r²SCAN gives Y2Cu7Al12 (P-3) a real part of the dielectric function at 633 nm of -11 and an imaginary permittivity ε″ at 633 nm of 32. r²SCAN predicts that Ti2Zn2Ga (Cmmm) has a volume per atom of 15.5 Å3/atom. r²SCAN predicts that GdTa3O9 (P-1) has a volume per atom of 13.4 Å3/atom. r²SCAN predicts that Zr2Ni2InBi (I-42d) has a phonon free energy at 50 K of 30 meV per atom, a phonon free energy at 100 K of 26 meV per atom, a phonon free energy at 200 K of 8 meV per atom, a phonon free energy at 298 K of -22 meV per atom, a phonon free energy at 600 K of -156 meV per atom and a phonon free energy at 1000 K of -394 meV per atom.